We ran hybrid DFT (HSE06) on delafossite AgAlO2 [R-3m] and found that its calculated smallest direct gap is 4.173 eV. We ran DFT (r2SCAN) on BaMg9Au2 [I41/amd] and found that its unscreened free-electron (Drude) plasma energy is 3.07 eV, its lowest of the three principal unscreened plasma energies is 2.16 eV, its lowest plasmon energy is 9.60 eV, its plasmonic quality factor −ε_1/ε_2 at 633 nm is 0.88, its total solar absorptance of an opaque surface is 27 % and its light transmittance τ_v of a 10 nm layer is 25 %. We ran r²SCAN+U and HSE06 on HfVSi2O7 [C2] and found that its frequency of the highest polar LO mode is 1252 cm⁻¹. When tetragonal LaAlZrO5 [#129] is calculated with DFT (r2SCAN), the calculated energy band gap is 2.14 eV. We ran DFT (r2SCAN) on cubic V23C6 [#225] and found that its vibrational free energy at 50 K is 57 meV/atom, its vibrational free energy at 100 K is 56 meV/atom, its vibrational free energy at 200 K is 48 meV/atom, its vibrational free energy at 298 K is 31 meV/atom, its vibrational free energy at 600 K is -59 meV/atom and its vibrational free energy at 1000 K is -236 meV/atom. We ran hybrid DFT (HSE06) on Gd2Ge2O7 [P1] and found that its high-frequency dielectric constant is 3.52, its index of refraction is 1.88, its birefringence magnitude is 0.033, its reflectivity below the band gap is 0.093 and its clamped-ion polarisability is 15.7 Å³ per formula unit. As measured, Gd2Ge2O7 (phase not stated) has a refractive index of 1.922. We ran hybrid DFT (HSE06) on cubic Cs3SO4H [#215] (same cell size and shape as Cs3SO4F) and found that its calculated energy band gap is 3.84 eV. We ran r²SCAN+rVV10 on orthorhombic CsZnNpTe3 [#63] and found that its total magnetic moment per atom is 0.67 μB per atom. We ran DFT (r2SCAN) on defect chalcopyrite CdGa2Te4 [I-4] and found that its shear modulus μ is 17.6 GPa and its Young's modulus (Y) is 44.3 GPa. We ran DFT (r2SCAN) on tetragonal Ag2BeSiSe4 [#82] and found that its incompressibility is 62 GPa. We ran DFT (r2SCAN) on the (100) surface of cubic HfZr3O [#221] (terminated by Zr2O over HfZr) and found that its E_vac − E_F is 2.97 eV. We ran DFT (r2SCAN) on orthorhombic SrAg2Al [#62] and found that its principal component of the electric field gradient at the aluminum site is 1.92 ×10²¹ V/m², its EFG asymmetry parameter η at the Al site is 0.10, its Al quadrupolar coupling constant C_Q (absolute value) is 6.81 MHz and its frequency of the uppermost Al NQR line is 2.04 MHz.